1. YB<sub>2</sub>C<sub>2</sub> (space group #55): DFT (r2SCAN) cell volume V (20 atoms) 210.4 Å³, volume per atom 10.52 Å³
2. In<sub>2</sub>AsP (space group #115): DFT (r2SCAN) cell volume 108.4 Å³, number of formula units Z 1